[PBEsol] CrTiSi3C5 (space group No. 156): formation energy = 0.03 eV per atom
[r2SCAN] CrPt2Sn (space group No. 225) (remark: not the ground state): formation energy = -0.35 eV per atom
[r2SCAN+rVV10] C14H12N2O4SZn (space group No. 2): formation energy = -0.32 eV per atom
[r2SCAN] La3RhAg (space group No. 62): formation energy = -0.47 eV per atom